Simulation summary

crystal & space group & case & method & remark & Sommerfeld coefficient γ [mJ/(mol K²)] \\
\hline
orthorhombic NbW$_2$Mo$_4$ (100) surface & Fmmm & slab thickness = 4.7 Å & PBEsol+DMFT & - & 22.393 \\
tetragonal Mn$_2$GeSn & P4/mmm & - & PBEsol+DMFT & not the ground state & 54.96 \\
TiGaH6 & R-3m & - & PBEsol+DMFT & - & 3.232 \\
tetragonal SrCaRu$_2$Ge$_2$ & P4mm & - & PBEsol+DMFT & - & 4.248 \\
monoclinic Ni$_4$TeS$_3$ & Pm & - & PBEsol+DMFT & - & 17.816 \\
A15 Nb$_3$Te & - & - & PBEsol+DMFT & - & 5.684 \\
orthorhombic Cu$_2$CdVS$_2$Se$_2$ & Fmm2 & - & PBEsol+DMFT & - & 40.120 \\
FeCoSn4 & I422 & (100) surface, 9.5 Å film & PBEsol+DMFT & - & 39.636 \\